Simulation summary

In the lab, unstrained SiC (cubic, F-43m) shows a smallest direct gap of 6.0 eV (300 K).
Task: estimate the HSE12s result for 8H-SiC (+1% equibiaxial strain in (0001)).
Answer: theoretical minimum direct band gap 3.902 eV

Task: estimate the r²SCAN result for a (1 2 1) slab of perovskite CaIrO₃.
Answer: γ_surf 1.53 J/m2

Task: estimate the r2SCAN+U result for K2MoO2(PO4) (space group Fmm2).
Answer: E_hull 39 meV/atom and ρ_calc 3.51 g/cm3

Q: What does r²SCAN give for monoclinic Sr₂Mg₃Si₄ (space group No. 12)?
A: The strontium 4d density of states at the Fermi energy per eV per strontium atom is 0.47 and the silicon 3p density of states at the Fermi energy per eV per silicon atom is 0.18.